{"formula": "Na15Sn4", "sg": "I-43d", "xc": "DFT-r2SCAN", "DOS at E_F with SOC [per eV per atom]": 0.50}
{"formula": "SrMn4Sb12", "sg": "Im-3, cubic", "xc": "DFT-r2SCAN", "DOS at E_F with SOC [per eV per atom]": 0.42}
{"formula": "Hf2ZrPd", "sg": "P4/mmm, tetragonal", "xc": "DFT-r2SCAN", "DOS at E_F with SOC [per eV per atom]": 0.82}
{"formula": "Pd15In4Bi", "sg": "P4/mmm, tetragonal", "xc": "DFT-r2SCAN", "DOS at E_F with SOC [per eV per atom]": 0.64}
{"formula": "La6IrTe5", "sg": "C2/m, monoclinic", "xc": "r²SCAN+rVV10", "DOS at E_F with SOC [per eV per atom]": 0.59}
{"formula": "NbMoRhPt", "sg": "Pmmm, orthorhombic", "xc": "DFT-r2SCAN", "DOS at E_F with SOC [per eV per atom]": 0.48}
{"formula": "La4Ag2Au3", "sg": "C2/m, monoclinic", "xc": "DFT-r2SCAN", "DOS at E_F with SOC [per eV per atom]": 0.80}
{"formula": "SrPt3Si", "sg": "C2/m", "xc": "DFT-r2SCAN", "DOS at E_F with SOC [per eV per atom]": 0.38}